{"compound": "NbWMn4", "space_group": "P-3m1", "method": "r2SCAN", "stiffness matrix element C11 [GPa]": 262, "stiffness matrix element C12 [GPa]": 25.4, "stiffness matrix element C13 [GPa]": 58.3, "stiffness matrix element C33 [GPa]": 294, "stiffness matrix element C44 [GPa]": 98.4, "stiffness matrix element C14 [GPa]": 2.1}
{"compound": "Ca2Pd2Zn", "space_group": "Immm", "method": "r2SCAN", "stiffness matrix element C11 [GPa]": 121, "stiffness matrix element C12 [GPa]": 66.4, "stiffness matrix element C13 [GPa]": 41.7, "stiffness matrix element C22 [GPa]": 126, "stiffness matrix element C23 [GPa]": 34.6, "stiffness matrix element C33 [GPa]": 98.0}
{"compound": "Ti3SnO8", "space_group": "P2", "method": "r2SCAN", "stiffness matrix element C46 [GPa]": -6.1}
{"compound": "CrSn2Se4", "space_group": "Pbam", "method": "r2SCAN", "stiffness matrix element C11 [GPa]": 35.6, "stiffness matrix element C12 [GPa]": 6.9, "stiffness matrix element C13 [GPa]": 20.1, "stiffness matrix element C22 [GPa]": 19.6, "stiffness matrix element C23 [GPa]": 8.9, "stiffness matrix element C33 [GPa]": 80.1}